Compound & Symmetry & Functional & Remark & Energy of formation [eV per atom] & lab value \\
\hline
Li$_{2}$InRhO$_{4}$ & P2/m & RPA@r²SCAN & - & -1.67 & - \\
CaLiBi & I4/mmm & PBEsol+D3(BJ) & doubtful: it includes the strain energy of another functional's geometry & -0.73 & - \\
TlAs & F-43m & r²SCAN+rVV10 & - & 0.09 & - \\
HfPd5In4 & P4/mmm & r²SCAN+D3(BJ)-ATM+SOC & doubtful: it includes the strain energy of another functional's geometry & -0.61 & - \\
Ag$_{2}$O & Pnma & LDA & doubtful: it includes the strain energy of another functional's geometry & -0.09 & Ag2O (phase not stated): formation enthalpy = -31 kJ/mol (from decomposition to the elements) \\
Pt2S2SeTe & P21/m & BEEF-vdW & doubtful: it includes the strain energy of another functional's geometry & -0.28 & - \\
Au8OF6 & R-3 & HSE & - & -0.25 & - \\
Li3Ni4SbO8 & C2/m & r²SCAN+U & - & -1.65 & - \\
TiAgNiAl & F-43m & BEEF-vdW & - & -0.25 & - \\
Ti$_{3}$Mo$_{2}$Ir & Cmmm & r²SCAN & - & -0.45 & - \\
Tl$_{3}$Ho$_{3}$PaS$_{8}$ & R-3m & r²SCAN+rVV10 & - & -1.75 & - \\
CrAu$_{3}$ & I4/mmm & r²SCAN & - & -0.09 & - \\
HfCuGe$_{2}$ & P4/nmm & HSE & doubtful: it includes the strain energy of another functional's geometry & -0.44 & - \\
Hf$_{3}$TiFe$_{8}$ & R3m & GGA-PBEsol & doubtful & -0.36 & - \\
InAl$_{2}$N$_{2}$P & P3m1 & PET-OMAD-S (machine-learned potential) & - & -0.47 & - \\
BaPrMn$_{2}$O$_{5}$ & P4/mmm & r²SCAN & - & -2.77 & - \\
Na$_{3}$GaI$_{4}$ & I4/mmm & LDA & doubtful: it includes the strain energy of another functional's geometry & -1.25 & - \\
Ag & P-3m1 & LDA & - & 0.10 & - \\
SrSF & C2/m & r²SCAN & - & -2.93 & - \\
AgMgGaTe3 & C2221 & HSE & - & -0.61 & - \\
CoRuNiSi$_{6}$ & P3m1 & r²SCAN & - & -0.36 & - \\
C$_{12}$H$_{10}$CuN$_{6}$O$_{3}$ & P-1 & r²SCAN+rVV10 & - & -0.14 & - \\
Sn$_{3}$MoO$_{6}$ & P2$_{1}$/c & r²SCAN & - & -1.74 & - \\
La$_{2}$MnTaN$_{5}$ & Cmc2$_{1}$ & r²SCAN & - & -1.25 & - \\